Calculated properties

silicon-II by DFT-PBE → cell volume V 61.59 Å³, number of atoms in the cell 4
tetragonal SnZn2GeP4 [I-4, tetragonal] by DFT-PBEsol → unit cell volume 335.5 Å³, number of atoms in the cell 16
tetragonal CdCa2NSb [P4/mmm, tetragonal] by PET-MAD-S 1.6 (machine-learned potential) → volume of the conventional unit cell (5 atoms) 107.3 Å³, volume per atom 21.45 Å³
tetragonal HfThO4 [I41/a, tetragonal] by DFT-HSE06 → unit cell volume (24 atoms) 320.9 Å³, volume per atom 13.37 Å³